DFT results

Formula & Space group & Case & Method & Result \\
\hline
Ca2LuNbO6 & P21/c & - & r2SCAN & r2SCAN-calculated gap in the absence of spin-orbit effects 3.79 eV \\
AlGa3P2Sb2 & R3m & -1.2% uniaxial strain along [11-20] & PBEsol & frequency of the lowest Γ-point optical mode (negative values denote imaginary frequencies) 38.15 cm⁻¹ \\